Task: estimate the r2SCAN result for MnIn₂Ti₂S₆ [C2/m].
Answer: E_hull 100 meV per atom, cohesion energy 4.30 eV/atom, Fermi-level density of states 0.07 per eV per atom, bare Sommerfeld coefficient 1.9 mJ/(mol K²) and volumetric mass density 4.01 g cm⁻³

Q: What does r2SCAN give for M'-dysprosium orthotantalate (DyTaO4)?
A: The 50 K vibrational entropy is 8.4 J/(mol K), the 100 K vibrational entropy is 31.2 J/(mol K), the 200 K vibrational entropy is 79.2 J/(mol K), the 298 K vibrational entropy is 120.0 J/(mol K), the 600 K vibrational entropy is 209.4 J/(mol K) and the 1000 K vibrational entropy is 282.0 J/(mol K).